Computed values

r²SCAN+rVV10 gives GeS (P4/m) a compression modulus of 17 GPa. When GeS (alpha-SnS type, Pnma) is measured, the bulk modulus is 40.7 GPa.

hybrid DFT (HSE06) predicts that Au(O2)Cl (C2/c) has a calculated direct gap E_g^dir of 1.07 eV, a calculated energy gap including spin-orbit interaction of 0.78 eV and a calculated spin-orbit-corrected direct band-gap energy of 1.00 eV.

DFT (r2SCAN) gives delafossite CuGaO2 an average phonon frequency of the Cu atoms of 166 cm^-1, an average phonon frequency of the Ga atoms of 239 cm^-1 and an average phonon frequency of the O atoms of 498 cm^-1.

r²SCANh gives Ba2HfTa2O6(BO3)2 (R-3) a magnetization M of 0.00 Bohr magnetons per atom.

r²SCAN+rVV10 gives Ge2OF4 (Cc) (remark: elastically unstable) a second-order elastic constant C44 of -6.3 GPa, a second-order elastic constant C55 of 5.0 GPa, a second-order elastic constant C66 of 11.4 GPa, a second-order elastic constant C15 of 0.0 GPa, a second-order elastic constant C25 of 1.4 GPa and a second-order elastic constant C35 of -1.1 GPa.

LAK predicts that YPdZn4 (R3m) has a density of electronic states g(E) within roughly 0.2 eV on either side of the Fermi level of 0.474 states/eV per atom.

DFT (r2SCAN) predicts that Mn4P3 (C2/m) has a ρ × λ (worst axis) of 41.8 ×10⁻¹⁶ Ω m².

AMSET without the carriers' screening of phonons (r²SCAN's bands fitted to HSE06's, with spin-orbit coupling) predicts that hexagonal antiperovskite Ba3BiN has a polar optical phonon (POP) fraction of intrinsic hole scattering at 600 K of 99 %, a best-to-worst-axis S²σ ratio at 600 K from AMSET, at the hole concentration that maximises the best-axis S²σ of 1.9, a maximum p-type power factor along the best axis at 600 K from AMSET of 6.0 μW/(cm K²), an AMSET electrical conductivity at 600 K for a hole concentration of 10¹⁹ cm⁻³ of 48 S/cm and a hole mobility at p = 10¹⁹ cm⁻³ and 600 K (AMSET) of 30 cm²/Vs.

DFT-PBEsol gives HfZr2Pt4As4 (I-42m) a ΔE_f of -0.80 eV/atom.

DFT (r2SCAN) predicts that Y6PdSe2S3 (C2/m) has an average net Bader charge per Y atom of 1.73 e, an average net Bader charge per Pd atom of -2.14 e, an average net Bader charge per Se atom of -1.58 e and an average net Bader charge per S atom of -1.70 e.

r²SCAN+rVV10 predicts that Ba3SnO(110)/ScAlN2(110) [wurtzite (10-10)] (remark: this method failed a lab check: work of separation) has a work of separation of 1.20 J/m².

DFT (r2SCAN) predicts that ScFe3Ge2 (P63/mmc) has a density of states at the Fermi level of 0.60 per eV per atom.

PET-OMAD-S (machine-learned potential) predicts that TiTa4 (R-3m) has a lowest optical phonon frequency at Γ (imaginary shown as negative) of 80.50 cm^-1.

GW (G0W0@r²SCAN) predicts that Sr2ZnP2 (Cmc21) has a calculated bandgap of 1.72 eV.

DFT (r2SCAN) gives CrN (I41md) a ΔE_f of -0.50 eV/atom. Experiment gives CrN (Fm-3m) a formation enthalpy of -117.2 kJ/mol (298 K).

DFT (r2SCAN) predicts that In4Ga2Bi (Cmmm) (remark: elastically unstable) has a second-order elastic constant C44 of -4.0 GPa, a second-order elastic constant C55 of 22.4 GPa and a second-order elastic constant C66 of -3.3 GPa.

r²SCAN+rVV10 with HSE06 band edges predicts that Pb on In's site in zinc-blende InAs (F-43m) (in the growth that favours it most) has a formation energy with the Fermi level at midgap of 0.31 eV.

r²SCAN+rVV10 shifted to the HSE06 gap gives NaAg2TcF8 (P2/m) a calculated absorption onset relative to the band gap of 0.09 eV, a photon energy at which the direct absorption coefficient reaches 10 μm⁻¹ of 0.89 eV and a limiting efficiency of a 0.5-micrometre-thick solar cell based on the direct absorption spectrum of 22.3 %.

HSEsol predicts that DyVO4 (I41/amd) has a ΔE_f of -3.23 eV/atom.

DFT (r2SCAN) gives Ni2RuRh (Cm) a mean Bader atomic volume of nickel of 10.4 Å^3, a mean Bader atomic volume of ruthenium of 13.7 Å^3 and a mean Bader atomic volume of rhodium of 13.9 Å^3.

RPA@r²SCAN predicts that HgZn2SSe2 (P3m1) has a ΔE_f of -0.69 eV/atom.

DFT (r2SCAN) gives MnAlSi (Pnma) an rms displacement of Si along the a axis at 298 K of 0.066 Å, a u_rms(Si) along b at 298 K of 0.065 Å and an rms thermal displacement of Si atoms parallel to c at 298 K of 0.060 Å.

DFT (r2SCAN) predicts that CaCuAgIn (F-43m) has a ΔE_f of -0.21 eV/atom.

DFT (r2SCAN) gives FeNi2AuN (P4/mmm) a calculated bandgap of 0.00 eV.

r²SCAN+rVV10 shifted to the HSE06 gap gives C14H14AgN5O3 (P2/c) a refractive index n (λ → ∞) of 1.84, a high-frequency dielectric constant ε_∞ of 3.39, a n at 589 nm of 1.93, a long-wavelength birefringence of 0.248, a birefringence (λ = 589 nm) of 0.313 and a reciprocal dispersive power of 11.

r²SCAN+rVV10 predicts that Bi2OSe2 (Cmc21) has an effective mass of electrons of 0.36 m0.

r²SCAN with HSE06 band edges predicts that aluminum replacing zinc in ZnSiAsP (Cc) (in the growth regime where the defect forms most readily) has a formation energy with the Fermi level at midgap of 0.35 eV.

r²SCAN+rVV10 predicts that Sr6As2PCl3 (C2/m) has an As 4s orbital occupancy per atom of 1.8, a band center ε_4s − E_VBM of occupied As states of -8.74 eV, an As 4p orbital occupancy per atom of 5.0, a band center ε_4p − E_VBM of occupied As states of -0.62 eV, a P 3p orbital occupancy per atom of 5.0 and a band center ε_3p − E_VBM of occupied P states of -0.74 eV.

hybrid DFT (HSE06) gives Ca2AsH (P4/nmm) a calculated direct gap E_g^dir of 2.21 eV and a calculated energy gap including spin-orbit interaction of 1.46 eV.

DFT (r2SCAN) predicts that YNiAl4 (Cmcm) has a R(450 nm) of 58 %, a R(550 nm) of 57 %, a R(633 nm) of 56 % and a R(650 nm) of 57 %.

r²SCAN+rVV10 predicts that non-crystalline La2O3–TiO2–ZrO2–Sc2O3 (35.3 mol% La2O3, 33.1 mol% TiO2, 23 mol% ZrO2, 8.6 mol% Sc2O3) (remark: a learned potential made the glass) has a Cahill-Pohl minimum thermal conductivity at room temperature of 0.88 W/(m K), a high-temperature limit of the Cahill-Pohl minimum thermal conductivity of 0.98 W/(m K), a longitudinal sound velocity of 5.18 km s⁻¹ and a transverse sound velocity of 2.58 km s⁻¹.

r²SCAN+U gives MnTiO4 (I-4m2) an energy above hull (E_hull) of 58 meV/atom and a mass per unit volume of 4.23 g cm⁻³.